{"formula": "SnHgSe", "sg": "P3m1", "xc": "HSE", "conventional cell volume [Å³]": 89.75, "number of formula units Z": 1}
{"formula": "MoTiN", "sg": "Imma", "xc": "DFT-LDA", "conventional cell volume [Å³]": 138.8, "number of atoms in the cell": 12}